Calculated properties

HSE06 run on K2MnCl2F4 (I4/mmm) finished: maximum absolute site-projected moment within Mn spheres = 2.62 Bohr magnetons